Formula, Symmetry, Theory, Mean Bader basin volume (Zr) [Å³], Mean Bader basin volume (Au) [Å³], Mean Bader basin volume (Zn) [Å³]
monoclinic ZrAuZn₃, #11, DFT-r2SCAN, 15.6, 21.4, 14.7